First-principles data

With r²SCAN+U, we obtain for SrV7O12 [C2/m] a 4d-projected local density of states at the Fermi level per eV per strontium atom of 0.014, a 3d-projected local density of states at the Fermi level per eV per vanadium atom of 0.37 and a 2p-projected local density of states at the Fermi level per eV per oxygen atom of 0.062. With r2SCAN, we obtain for tetragonal ZrNiAu [#107] a 4d-projected local density of states at the Fermi level per eV per zirconium atom of 0.51, a 3d-projected local density of states at the Fermi level per eV per nickel atom of 0.26 and a 5d-projected local density of states at the Fermi level per eV per gold atom of 0.040. Calculations on orthorhombic Y5Rh2Pt2 [#64] with r2SCAN yield a 4d-projected local density of states at the Fermi level per eV per yttrium atom of 0.54, a 4d-projected local density of states at the Fermi level per eV per rhodium atom of 0.23 and a 5d-projected local density of states at the Fermi level per eV per platinum atom of 0.11. With r2SCAN, we obtain for Pd3Ag2Ga8 [P2/m] a 4d-projected local density of states at the Fermi level per eV per palladium atom of 0.21, a 4d-projected local density of states at the Fermi level per eV per silver atom of 0.061, a 4s-projected local density of states at the Fermi level per eV per gallium atom of 0.089 and a 4p-projected local density of states at the Fermi level per eV per gallium atom of 0.27. With r2SCAN, we obtain for monoclinic Pd3Cu4Au2 [#12] a 4d-projected local density of states at the Fermi level per eV per palladium atom of 0.25, a 3d-projected local density of states at the Fermi level per eV per copper atom of 0.097 and a 5d-projected local density of states at the Fermi level per eV per gold atom of 0.056. Calculations on hexagonal CaScIn [#194] with r2SCAN yield a 3d-projected local density of states at the Fermi level per eV per calcium atom of 0.13, a 3d-projected local density of states at the Fermi level per eV per scandium atom of 0.23, a 5s-projected local density of states at the Fermi level per eV per indium atom of 0.002 and a 5p-projected local density of states at the Fermi level per eV per indium atom of 0.058. Calculations on tetragonal Hf2Pt9Ge [#123] with r2SCAN yield a 5d-projected local density of states at the Fermi level per eV per hafnium atom of 0.021, a 5d-projected local density of states at the Fermi level per eV per platinum atom of 0.27, a 4s-projected local density of states at the Fermi level per eV per germanium atom of 0.006 and a 4p-projected local density of states at the Fermi level per eV per germanium atom of 0.15. With r2SCAN, we obtain for YZnIn [P63mc] a 4d-projected local density of states at the Fermi level per eV per yttrium atom of 0.26, a 3d-projected local density of states at the Fermi level per eV per zinc atom of 0.005, a 5s-projected local density of states at the Fermi level per eV per indium atom of 0.003 and a 5p-projected local density of states at the Fermi level per eV per indium atom of 0.095. Calculations on tetragonal Ba10Sb4O3 [#139] with r²SCAN+rVV10 yield a 5d-projected local density of states at the Fermi level per eV per barium atom of 0.64, a 5s-projected local density of states at the Fermi level per eV per antimony atom of 0.004, a 5p-projected local density of states at the Fermi level per eV per antimony atom of 0.079 and a 2p-projected local density of states at the Fermi level per eV per oxygen atom of 0.011. Calculations on monoclinic CaPtAs2 [#10] with r2SCAN yield a 3d-projected local density of states at the Fermi level per eV per calcium atom of 0.075, a 5d-projected local density of states at the Fermi level per eV per platinum atom of 0.047, a 4s-projected local density of states at the Fermi level per eV per arsenic atom of 0.014 and a 4p-projected local density of states at the Fermi level per eV per arsenic atom of 0.092. With r2SCAN, we obtain for hexagonal Zr6Sb2P [#189] a 4d-projected local density of states at the Fermi level per eV per zirconium atom of 1.16, a 5s-projected local density of states at the Fermi level per eV per antimony atom of 0.012, a 5p-projected local density of states at the Fermi level per eV per antimony atom of 0.12 and a 3p-projected local density of states at the Fermi level per eV per phosphorus atom of 0.15. Calculations on Th4P3S [R-3m] with r2SCAN yield a 6d-projected local density of states at the Fermi level per eV per thorium atom of 0.65, a 5f-projected local density of states at the Fermi level per eV per thorium atom of 0.41, a 3p-projected local density of states at the Fermi level per eV per phosphorus atom of 0.086 and a 3p-projected local density of states at the Fermi level per eV per sulfur atom of 0.063. With r2SCAN, we obtain for tetragonal Zr4NiP [#124] a 4d-projected local density of states at the Fermi level per eV per zirconium atom of 0.98, a 3d-projected local density of states at the Fermi level per eV per nickel atom of 0.31 and a 3p-projected local density of states at the Fermi level per eV per phosphorus atom of 0.11. Calculations on tetragonal Ti5PdPt2 [#115] with r2SCAN yield a 3d-projected local density of states at the Fermi level per eV per titanium atom of 0.92, a 4d-projected local density of states at the Fermi level per eV per palladium atom of 0.22 and a 5d-projected local density of states at the Fermi level per eV per platinum atom of 0.22. With r2SCAN, we obtain for monoclinic Zr2TiNi3PdAs4 [#6] a 4d-projected local density of states at the Fermi level per eV per zirconium atom of 0.20, a 3d-projected local density of states at the Fermi level per eV per titanium atom of 0.34, a 3d-projected local density of states at the Fermi level per eV per nickel atom of 0.16, a 4d-projected local density of states at the Fermi level per eV per palladium atom of 0.068, a 4s-projected local density of states at the Fermi level per eV per arsenic atom of 0.004 and a 4p-projected local density of states at the Fermi level per eV per arsenic atom of 0.062. With r²SCAN+rVV10, we obtain for monoclinic La6CSe5 [#12] a 5d-projected local density of states at the Fermi level per eV per lanthanum atom of 0.69, a 4f-projected local density of states at the Fermi level per eV per lanthanum atom of 0.12, a 2p-projected local density of states at the Fermi level per eV per carbon atom of 0.073 and a 4p-projected local density of states at the Fermi level per eV per selenium atom of 0.058.